Simulation summary

vdW-DF3-opt2 run on Ta3TeS [Cmcm, No. 63] finished: enthalpy of formation = -0.50 eV atom⁻¹
r2SCAN + spin-orbit coupling run on VRh5Pt6 [Immm, No. 71] finished: μ₀M_spin = 0.05 T